Calculated properties

Calculations on hexagonal BaAgSb in P63/mmc with HSE yield a cell volume (Z = 2) of 191.7 Å³.
Calculations on α-MnAs in P63/mmc with revPBE+D3 yield a unit cell volume (Z = 2) of 59.16 Å³ and a volume per atom of 14.79 Å³.